Computed values

ScNi4Ag (space group F-43m), using the NdNi4Ag cell parameters | DFT-PBEsol | mean distance to the nearest neighbour: 2.583 Å | mean distance from the Sc site to its 16 nearest neighbours: 2.899 Å
NaYP2O7 (space group P21) | DFT (r2SCAN) | electronic permittivity by r2SCAN: 2.51